Simulation summary

Compound, Space group, Functional, Result
rocksalt strontium monoselenide, "Fm-3m, No. 225", PBEsol+D3(BJ), volume of the conventional unit cell (Z = 4) 229.3 Å³
CaCd2Ga2N4, "Cm, No. 8", r²SCAN, volume of the conventional unit cell 248.6 Å³; number of atoms in the cell 18
V2IrB2, "Pnnm, No. 58", PBE, volume of the conventional unit cell (Z = 4) 205.8 Å³
Pt2Ga3, "R-3m, No. 166", r2SCAN+rVV10, "volume of the conventional unit cell (hexagonal axes, Z = 3) 228.3 Å³"
RbAlS3, "Cc, No. 9", r²SCAN, volume of the conventional unit cell 559.6 Å³; number of formula units Z 4; volume per atom 27.98 Å³
HgBiAs, P3m1, PBEsol, volume of the conventional unit cell 78.99 Å³; number of formula units Z 1
La5Fe2B6, "R-3m, No. 166", r2SCAN+rVV10, "volume of the conventional unit cell (hexagonal axes, Z = 3) 664.2 Å³; volume per atom 17.03 Å³"
GeO2, I41/amd, PET-MAD-S 1.6 (machine-learned potential), volume of the conventional unit cell (Z = 4) 123.9 Å³; volume per atom 10.32 Å³
La2MgSnO6, "R-3, No. 148", r²SCAN, volume of the conventional unit cell (hexagonal axes) 386.7 Å³; number of formula units Z 3
TaPtAl2, Pmc21, PBEsol, volume of the conventional unit cell (8 atoms) 124.8 Å³
TaPtGe, "Pnma, No. 62", PBEsol, volume of the conventional unit cell 188.4 Å³; number of atoms in the cell 12
Mg6VMn6, "C222, No. 21", PBE, volume of the conventional unit cell (Z = 2) 439.4 Å³
copper antimony disulphide, "R3m, No. 160", SevenNet-0 (machine-learned potential), volume of the conventional unit cell (hexagonal axes) 278.4 Å³; number of formula units Z 3
nickel monogermanide, "P213, No. 198", r²SCAN, volume of the conventional unit cell 102.0 Å³; number of atoms in the cell 8
Ti2N2O, I4/mmm, r²SCAN, volume of the conventional unit cell 140.8 Å³; number of formula units Z 2
ordered Sn0.25Ge0.625Si0.125, "Fmm2, No. 42", PBE+D3, volume of the conventional unit cell 850.7 Å³; number of atoms in the cell 32